Simulation summary

We ran r2SCAN+rVV10 on Ba2CdO2Br2 (space group C2/m) and found that its total spin moment is 0.00 μB/formula unit.
We ran r²SCAN on ScMg₂AlB₈ (space group No. 191) and found that its magnetic moment is 0.00 μB/formula unit.
We ran PBEsol on YMn2O6 (space group P-31m) and found that its total spin moment per formula unit is 5.00 μB.
When Co₂Pd₂Fe (space group No. 107) is calculated with PBEsol (remark: another spin order may be lower), the total spin moment is 6.76 μB per formula unit.
We ran r2SCAN+rVV10 on Na₂SrBi₂O₅ (space group No. 1) and found that its net magnetisation is 0.00 μB per formula unit.
We ran PBEsol+U on Eu3CoO4 (space group Pm-3m) (remark: another spin order may be lower) and found that its magnetic moment per formula unit is 22.66 μB.
We ran r2SCAN+rVV10 on MgPNS2 (space group I41cd) and found that its total magnetic moment is 0.00 μB/formula unit.
When post-perovskite calcium iridate is calculated with vdW-DF3-opt2 (remark: in its own antiferromagnetic order), the magnetic moment is 0.00 μB/formula unit.